DFT results

According to r2SCAN meta-GGA, rhombohedral Sn2Pb3S2Se3 (R3m) has a lowest optical phonon frequency at Γ (imaginary shown as negative) of -35.36 cm⁻¹.
At the r2SCAN meta-GGA level, the (001) surface of YRhGa (Pnma) (ending in Ga over Rh) shows a γ_surf of 1.6 J/m².
According to r²SCAN+rVV10, CaTiO3(001) (Pnma) covered by CdTe(110) (F-43m) has a work of separation (WoS) of 0.38 J/m², a shortest interatomic distance across the interface of 2.25 angstrom and a dipole-induced potential shift at the interface of 0.70 eV.
At the r2SCAN meta-GGA level, cubic SnZnRuCo (F-43m) shows an E_form of 0.0 eV atom⁻¹.
According to r²SCAN+rVV10 shifted to the HSE06 gap, orthorhombic GaGeBr3 (Cmcm) has a refractive index extrapolated to infinite wavelength of 2.57, a high-frequency relative permittivity of 6.63, a real part of the complex refractive index at 589 nm of 2.82, a Δn(λ → ∞) of 0.099, a birefringence at 589 nm of 0.134 and a photon energy hν at the 1 per micron onset of direct absorption of 2.82 eV.
At the r²SCAN+rVV10 level, trigonal InBaP (P3m1) shows an E_hull of 126 meV/atom, a cohesive energy (E_coh) of 3.65 eV atom⁻¹ and a mass density of 5.07 g/cm^3.
According to r2SCAN meta-GGA, hexagonal IrRh2 (P63/mmc) has a hyperbolic window width ΔE of 0.00 eV, a C*_ab of 2, a L* colour parameter of 91, a color coordinate a* of -1, a b* value of 2 and a minimum principal-axis plasma energy ħω_p,min of 6.97 eV.
At the r²SCAN+rVV10 shifted to the HSE06 gap level, triclinic C15H15ClN2O3 (P-1) shows a n (λ = 589 nm, E at 21° to b) of 1.63, an index of refraction at 589 nm for light polarized 39° from the c-axis of 1.75 and an index of refraction at 589 nm along a principal axis tilted 46° from a of 1.94.
At the r2SCAN meta-GGA level, tetragonal Cu2Mg2La (I4/mmm) shows an average DOS within approximately ±0.2 eV of the Fermi level of 0.628 states/eV per atom.
According to r²SCAN+rVV10, amorphous Si0.5Al0.37Mg0.13O1.69 (remark: a learned potential made the glass) has a ρ of 2.59 g/cm^3.
At the r2SCAN meta-GGA level, a neutral Y-on-Zn antisite in Y8IrZn2 (P-1) (33-atom cell) shows a mean outward displacement of first-shell atoms from the defect site of 0.098 angstrom and a largest atomic shift in the host crystal of 0.361 angstrom.
At the r²SCAN+rVV10 level, NaBr(100) (Fm-3m) covered by FePt(001) (P4/mmm) (remark: this method failed a lab check: work of separation) shows a work of separation (WoS) of 0.569 J/m².
According to r2SCAN meta-GGA, V2Co2Ir2ZnAl (P-4m2) has a σ_abs/V for a small spherical nanoparticle in water at λ = 400–700 nm of 8.1 μm²/μm³ and a σ_abs/V for a small spherical nanoparticle in water at λ = 700–1350 nm of 3.1 μm²/μm³.
According to r2SCAN meta-GGA, monoclinic GaBeKAs2 (C2/m) has an electron density-of-states effective mass of 0.44 m_0, a conduction-band effective DOS at 300 K of 7.2e+18 cm^-3, a gap to the next-higher conduction band of 0.07 eV, a hole effective mass of 0.52 m_0, a DOS effective mass m*_DOS (holes) of 1.9 m_0 and a N_v at 300 K of 6.6e+19 cm^-3.
According to r²SCAN with spin–orbit coupling, Tl2CS3 (C2/c) has a σ/τ (undoped, 900 K) of 0.00076 ×10¹⁸ per Ω m s.
According to r²SCAN+rVV10, monoclinic Al2CaBa2As4 (C2/m) (at T = 300 K) has a κ_L of 2.8 W/(m·K), a k_L (no isotope scattering) of 2.9 W/(m·K), a κ_lat (grain size 100 nm) of 2.0 W/(m·K), a lattice contribution to the thermal diffusivity of 2.0 mm²/s, a C_V per unit volume of 1.46 MJ/(m³ K) and a mode-heat-capacity-weighted average anharmonic linewidth as a percentage of frequency of 1.4.
According to HSEsol, tetragonal EuLaPo2 (P4/mmm) has a transverse wave speed c_T in a polycrystalline solid of 1.714 km/s and a Debye temperature from elastic constants of 172.6 K.
At the r²SCAN with spin–orbit coupling level, tetragonal IrNi2Fe5 (I4/mmm) shows a net spin magnetization of 2.06 T.
According to r2SCAN meta-GGA, cubic HgLi3 (Fm-3m) has an electron–phonon coupling constant λ of 0.82, a relative contribution of the three lowest phonon branches to λ of 68 %, a T_c of 2.6 K, an anisotropic superconducting transition temperature of 2.8 K, a superconducting transition temperature from the McMillan formula of 3.3 K and a critical temperature T_c estimated with the Allen–Dynes equation of 3.5 K.
According to r2SCAN meta-GGA, hexagonal Al23V4 (P63/mmc) (at T = 300 K) has a median phonon MFP for thermal transport of 33 nm, a median group velocity of heat-carrying phonons of 4.2 km/s and a median phonon scattering time for heat-carrying modes of 5.6 ps.
According to DFT (PBEsol), a (11-20) slab of rhombohedral PdCo3Ti4 (R-3m) (slab thickness = 6.3 Å) has an electron work function of 4.1 eV.
According to MACE-MPA-0 (machine-learned potential), cubic Cd8PdNi3 (Pm-3m) (in the Ni3PdIn8 lattice) has a lowest optical phonon frequency at Γ (imaginary shown as negative) of 64.68 cm⁻¹.
According to r2SCAN meta-GGA, orthorhombic CoZrSc2 (Pnma) has a bulk modulus of 84 GPa.
At the r2SCAN meta-GGA level, rhombohedral U3ScNa4N8 (R-3m) shows an average net Bader charge per Na atom of 0.84 e, an average net Bader charge per Sc atom of 1.93 e, an average net Bader charge per U atom of 2.43 e and an average net Bader charge per N atom of -1.58 e.
At the r2SCAN meta-GGA level, a (001) slab of tetragonal Cu5Co3 (P4/mmm) shows a γ_surf of 1.8 J/m².
At the r²SCAN+rVV10 level, ThTe(110) (Pm-3m) covered by Pd(110) (Fm-3m) shows a work of separation (WoS) of 4.24 J/m², a shortest interatomic distance across the interface of 2.68 angstrom and a V_CPD of 2.27 eV.
According to r²SCAN+rVV10, Pm-3m SrMg(100) on Fm-3m SrS(100), fit 2 has a shortest interatomic distance across the interface of 2.52 angstrom and a dipole-induced potential shift at the interface of 1.41 eV.
According to r2SCAN meta-GGA, Rh2RuIrSe8 (P2/m) has a calculated band-gap energy (incl. SOC) of 0.00 eV.
At the r²SCAN with HSE06 band edges level, Ni on Li's site in LiAlSi2O6 (C2/c) (remark: further charges may be stable) shows a photoluminescence linewidth at 300 K for recombination of a valence-band hole with the defect in charge state 0 of 0.75 eV.
At the HSE06 hybrid DFT level, orthorhombic LaSeCl (Pnma) shows a calculated minimum direct band gap of 2.163 eV.
According to r2SCAN meta-GGA, Pr2Ni7 (R-3m) has an ω_p of 2.38 eV, a Fermi-surface rms average of v_F of 2.05 ×10⁵ m/s, a ρλ of 19.9 ×10⁻¹⁶ Ω m², a ħω_p,min of 1.92 eV, a largest principal value of ω_p of 2.58 eV and a figure of merit ρλ along the optimal transport axis of 17.3 ×10⁻¹⁶ Ω m².
According to r²SCAN+U, rhombohedral SrMnS2O8 (R-3) (remark: without LO-TO splitting) has a maximum zone-center phonon frequency (no LO-TO splitting) of 1173 cm⁻¹.